Computed values

compound	symmetry	functional	result
tetragonal yttrium scandium indium nitride Y2ScInN4	I-4m2, No. 119	PBE	volume of the conventional unit cell 217.5 Å³; number of formula units Z 2
tetragonal zirconium titanium molybdenum silicide ZrTiMo2Si2	P4mm, No. 99	r²SCAN	volume of the conventional unit cell 97.90 Å³; number of formula units Z 1
w-BN	P63mc, No. 186	r²SCAN	volume of the conventional unit cell 23.66 Å³; number of atoms in the cell 4
monoclinic yttrium scandium fluoride YScF6	C2, No. 5	r²SCAN	volume of the conventional unit cell 295.5 Å³; number of formula units Z 2; volume per atom 18.47 Å³
BaCuIn	P-6m2	r²SCAN	volume of the conventional unit cell (3 atoms) 90.10 Å³
tetragonal AgIn5 intermetallic	I4/mcm, No. 140	SevenNet-l3i5 (machine-learned potential)	volume of the conventional unit cell 626.6 Å³; number of formula units Z 4
Ca3PbI8	R-3m	r2SCAN+rVV10	volume of the conventional unit cell (hexagonal axes, 36 atoms) 1479 Å³; volume per atom 41.09 Å³
stannite Cu2HgGeTe4	-	r²SCAN	volume of the conventional unit cell 458.9 Å³; number of formula units Z 2
cubic protactinium nitride PaN	Fm-3m, No. 225	r²SCAN	volume of the conventional unit cell (8 atoms) 121.0 Å³
tetragonal Y2Ga intermetallic	I4/mcm, No. 140	r²SCAN	volume of the conventional unit cell (Z = 4) 326.4 Å³
tetragonal LaIrIn5 intermetallic	P4/mmm, No. 123	r²SCAN	volume of the conventional unit cell 169.5 Å³; number of atoms in the cell 7
monoclinic thorium tantalum molybdenum oxide ThTaMoO6	P21/c, No. 14	r2SCAN+rVV10	volume of the conventional unit cell 454.7 Å³; number of atoms in the cell 36; volume per atom 12.63 Å³